Within PBEsol, HgSe2Zn in Pmc21, no. 26 is found to have a volume of the unit cell of 203.2 Å³ and a number of formula units Z of 2.
Within r2SCAN, C4Ta5Ti3 in Pmc21, no. 26 is found to have a unit cell volume (24 atoms) of 324.7 Å³.
Within r2SCAN+rVV10, CsKNbS2Se in P-1, no. 2 is found to have a unit cell volume (12 atoms) of 396.1 Å³ and a volume per atom of 33.01 Å³.
Within PBEsol, MnFe3PtNi3 in Imm2 is found to have a unit cell volume of 183.8 Å³ and a number of formula units Z of 2.
Within GFN1-xTB (tight binding), HfTi3O8 in Immm is found to have a unit cell volume of 232.8 Å³ and a number of formula units Z of 2.
LaCo2As2 in I4/mmm was studied in PET-OMat-S (machine-learned potential), where its unit-cell volume (Z = 2) equals 174.4 Å³ and its volume per atom equals 17.44 Å³.
Within r2SCAN+rVV10, Ba2S5W in Pnma, no. 62 is found to have a unit cell volume (64 atoms) of 1665 Å³.
Within r2SCAN, BiHfMg in I4/mmm, no. 139 is found to have a conventional cell volume (12 atoms) of 290.2 Å³ and a volume per atom of 24.18 Å³.
CNa6Se in Pmmm, no. 47 was studied in WC, where its unit cell volume (Z = 1) equals 227.9 Å³ and its volume per atom equals 28.48 Å³.
Within r2SCANh, AgBi16Lu15O48 in P1, no. 1 is found to have a unit cell volume (Z = 1) of 1236 Å³ and a volume per atom of 15.45 Å³.
Within MACE-MPA-0 (machine-learned potential), As4BaO12Sr in P2/m, no. 10 is found to have a unit cell volume (18 atoms) of 244.0 Å³.
Within PBEsol, cubic CsK2Sb is found to have a cell volume V of 625.9 Å³ and a number of formula units Z of 4.
Within PBEsol, HfTi3 in Amm2, no. 38 (remark: doubtful: it relaxed to a cell whose proportions differ from the given one's by over 8%) is found to have a volume of the conventional unit cell of 144.1 Å³ and a number of formula units Z of 2.
Within rev-vdW-DF2, PbS2Sn in Pmc21, no. 26 is found to have a volume of the conventional unit cell (Z = 2) of 203.3 Å³ and a volume per atom of 25.41 Å³.
Within PET-OMat-S (machine-learned potential), Ti3Y in Cmcm, no. 63 is found to have a cell volume V (16 atoms) of 328.3 Å³ and a volume per atom of 20.52 Å³.
Within PBE+D3(BJ), CeO2S2Zr in R3m, no. 160 is found to have a cell volume (hexagonal axes, 18 atoms) of 325.7 Å³.
AsCaLi in I4/mmm, no. 139 was studied in PBEsol, where its cell volume V (Z = 4) equals 254.6 Å³.
LaRu in Pm-3m was studied in OFR2, where its unit cell volume (Z = 1) equals 43.49 Å³.
Within r2SCAN+D3(BJ), sudovikovite (PtSe2) is found to have a unit cell volume (3 atoms) of 63.05 Å³ and a volume per atom of 21.02 Å³.
Within r2SCAN+rVV10, ordered CdTe0.25Se0.75 in P-43m, no. 215 is found to have a volume of the unit cell of 239.0 Å³ and a number of atoms in the cell of 8.
Within HISS, Mo3Zn in Pm-3n, no. 223 is found to have a conventional cell volume of 117.6 Å³ and a number of atoms in the cell of 8.
Al2As3In4P2Sb in Pm, no. 6 was studied in PET-OMAD-S (machine-learned potential), where its unit cell volume equals 316.0 Å³ and its number of atoms in the cell equals 12.
Within r2SCAN+rVV10, HfPu3Rb4Se8 in R-3m, no. 166 is found to have a unit-cell volume (hexagonal axes, 48 atoms) of 1467 Å³.
Within r2SCAN+rVV10, CaAl2Si2-type BaMg2As2 in P-3m1 is found to have a unit cell volume (Z = 1) of 133.7 Å³.